Simulation summary

r2SCAN run on ScGeSe (P4/nmm), neutral vacancy on the germanium sublattice (V(Ge)), pure-element reservoirs, 24-atom supercell (remark: doubtful) finished: E_f = 0.68 eV
r2SCAN run on CsIO3 (R3m), -1.6% biaxial strain in the (0001) plane (remark: doubtful: two programs disagree under PBEsol) finished: hole eff. mass (directional harmonic avg.) = 0.893 m₀